r²SCAN run on SrPt1.5Cu0.5Sb2 (space group P4/nmm), random alloy (remark: The cell didn't keep the structure that is given, since the atoms of one kind of site moved 0.30 Å together, so its values are those of a distorted form) finished: mean lengths of the given structures bonds (Pt–Sb) = 2.70 Å, mean lengths of the given structures bonds (Cu–Sb) = 2.68 Å